triclinic Hf2S4Br3Cl (P1, triclinic) was studied in rVV10, where its formation energy equals -1.41 eV per atom.
Si_B-As_B in cubic boron monoarsenide was studied in HSE06, where its binding energy (positive if they attract) (Fermi level at the valence band's top) equals -0.90 eV, its binding energy (positive if they attract) (Fermi level at mid-gap) equals -0.42 eV, its binding energy (positive if they attract) (Fermi level at the conduction band's bottom) equals 0.60 eV and its binding energy (positive if they attract) (between neutral defects) equals 0.36 eV.
P-type conduction in hexagonal Mg3Sr4F14 (P-62m, hexagonal) was studied in HSE06+SOC (remark: The holes are so heavy that they may hop rather than move in bands, which the calculation assumes), where its Seebeck coefficient at 900 K (doping 1e+18 per cm³) equals 895 μV/K, its Seebeck coefficient at 900 K (doping 1e+19 per cm³) equals 697 μV/K, its Seebeck coefficient at 900 K (doping 1e+20 per cm³) equals 499 μV/K and its Seebeck coefficient at 900 K (doping 1e+21 per cm³) equals 302 μV/K.
Within r2SCAN, NaZr2(PO4)3 (R-3c) is found to have an energy above hull of 0.0 meV/atom, a cohesive energy of 6.10 eV/atom and a density of 3.17 g/cm³. In the lab, it shows a density of 3.21 g/cm³ (single crystal, directly measured density).